Computed values

- AcZn2VN4 in I-42m, (100) surface, 8.0 Å film: DFT-HSE06 γ_surf 1.4 J m-2
- Ca7Cd4As4Te5 in R-3m, (0001) surface: r2SCAN+rVV10 γ_surf 0.7 J m-2
- ruthenium tetraphosphide (RuP4) in C2/c, (112)-oriented surface: DFT-r2SCAN (remark: may be polar) γ_surf 1.3 J m-2
- Dy2Ni2Al in Immm, (011) surface, ending in Dy over Ni: DFT-r2SCAN γ_surf 1.4 J m-2
- silver tetrachloroaurate (AgAuCl4) in C2/c, (100)-oriented surface, Cl-terminated, with Cl and AgAu beneath: r2SCAN+rVV10 γ_surf 0.1 J m-2
- (20-1) CoGa3N20O56 surface in C2, treated as non-magnetic: r2SCAN+rVV10 γ_surf 0.2 J m-2
- (311) PbGa8As6Te surface in F-43m: DFT-r2SCAN γ_surf 0.6 J m-2
- In3AlN4 in R-3m, (11-20) surface, 8.0 Å film: MACE-MPA-0 (machine-learned potential) γ_surf 1.4 J m-2
- (110) In7ZnAg2 surface in I4/mmm: DFT-r2SCAN γ_surf 0.5 J m-2
- (110) Sn2Au2MgLu surface in P-4m2: DFT-r2SCAN γ_surf 1.1 J m-2
- (0001) Ta3CsO8 surface in R-3m: DFT-r2SCAN (remark: may be polar) γ_surf 0.4 J m-2
- CaPd2Sn in Pmmn, (010) surface, 10.2 Å film: r2SCAN+D3(BJ) γ_surf 1.4 J m-2
- (01-12) Fe9ZrHf2 surface in R-3m: DFT-r2SCAN γ_surf 2.5 J m-2
- Mg2PdO4 in Cmmm, (010) surface, ending in half a plane of PdO2 over O: DFT-r2SCAN γ_surf 1.3 J m-2
- (100) CdSnO4H2 surface in C2/m: DFT-r2SCAN γ_surf 0.4 J m-2
- (110) AlCuIrHf surface in F-43m, 8.8 Å thick film: DFT-HSE06 (remark: doubtful: it includes the strain energy of another functional's geometry) γ_surf 1.8 J m-2
- InSn in P-6m2, (11-20) surface, 4.9 Å film: rVV10 (remark: doubtful: it includes the strain energy of another functional's geometry) γ_surf 0.4 J m-2
- (001) Ti2ScN2 surface in Immm: r2SCAN+rVV10 γ_surf 2.3 J m-2
- (100) CrDyB4 surface in Pbam, terminated by B (out of DyCrB2), with B, DyCrB (out of DyCrB2) and B beneath: DFT-r2SCAN γ_surf 3.2 J m-2
- (100) Al3Pt surface in Pnma, 6.8 Å thick film: AM05 (remark: doubtful: it includes the strain energy of another functional's geometry) γ_surf 1.5 J m-2
- (201) Th3Si2 surface in P4/mbm: DFT-r2SCAN γ_surf 1.3 J m-2
- (10-12) V2Ni4O9 surface in P-3c1: r2SCAN+U γ_surf 1.2 J m-2
- (100) Sc4Ge2O surface in I4/mmm, 4.1 Å thick film: DFT (LDA) (remark: doubtful: it includes the strain energy of another functional's geometry) γ_surf 1.5 J m-2
- (211) Ga2Co2Fe2NbZr surface in P-4m2: r2SCAN+rVV10 γ_surf 2.6 J m-2
- (10-11) PdFe3Zr2 surface in R-3m: DFT-r2SCAN γ_surf 2.2 J m-2
- (10-10) HgPt2 surface in P-3m1: r2SCAN+rVV10 γ_surf 1.1 J m-2
- HfAu5 in C2/m, (100) surface, 4.4 Å film: DFT-HSE06 (remark: doubtful: it includes the strain energy of another functional's geometry) γ_surf 1.0 J m-2
- Ca3Pt2 in P4/mbm, (310) surface: DFT-r2SCAN γ_surf 0.9 J m-2
- (110) Ga2Ag9Sr surface in I41/amd: DFT-r2SCAN γ_surf 0.8 J m-2
- SrNi2(AsO4)2 in R-3, (01-15) surface, ending in O over 2 O: r2SCAN+U γ_surf 0.8 J m-2
- Sc4Co3Ru in P4/mmm, (113) surface: DFT-r2SCAN γ_surf 2.0 J m-2
- (101) NiCs2O4 surface in Pnma, treated as non-magnetic: r2SCAN+U γ_surf 0.3 J m-2